Ca2GaSn [Amm2] was studied in r²SCAN, where its enthalpy of formation equals -0.7 eV per atom.
Within MEAM (force field), D022 VNi3 [I4/mmm, No. 139] (+0.75% biaxial strain in the (001) plane) is found to have a lowest ω_opt(Γ) (< 0 if imaginary) of 151.9 cm⁻¹.
CrB-type ScGa was studied in r²SCAN, where its crystal density equals 4.78 g/cm3, its E_coh equals 4.12 eV per atom and its N(E_F) equals 0.649 per eV per atom.
Within r2SCAN+rVV10 with HSE06 band edges, a H_i center in alpha-SnO [P4/nmm, No. 129] (in the growth that favours it most) is found to have an energy of defect formation with the Fermi level at the gap centre of 1.88 eV.
BaSrCu2Si4 [Amm2] (1 + 1 superlattice) was studied in r²SCAN, where its crystal density equals 4.760 g/cm3, its mean NN distance equals 2.621 Å, its a-axis lattice constant equals 4.096 Å, its b lattice parameter equals 4.447 Å, its c equals 17.79 Å and its Ba–neighbour distance averaged over the 15 closest atoms equals 3.369 Å.
Within r2SCAN with spin-orbit coupling, chalcopyrite LiInSe2 [I-42d, No. 122] is found to have a r²SCAN valence-band split-off gap Δ_so of 0.379 eV, a r2SCAN spin splitting at the valence band maximum of 0.000 meV, a linear spin-splitting coefficient at the valence band maximum (r2SCAN) of 0.08 eV Å, a relative weight of the Rashba component in the r2SCAN valence-band-edge spin texture of 0.00 % and a r2SCAN share of the spin texture along one axis near the VBM of 50 %.
Within HSE06 + SOC, free carriers (electrons) in orthorhombic CsBF4 [Pnma, No. 62] is found to have a Seebeck coefficient at 300 K and a carrier concentration of 1e+18 cm⁻³ of -416 uV/K, a Seebeck coefficient at 300 K and a carrier concentration of 1e+19 cm⁻³ of -224 uV/K and a Seebeck coefficient at 300 K and a carrier concentration of 1e+20 cm⁻³ of -74 uV/K.
trigonal Li2H6PtO6 [P-3, No. 147] was studied in BEEF-vdW, where its lowest ω_opt(Γ) (< 0 if imaginary) equals 101.9 cm⁻¹.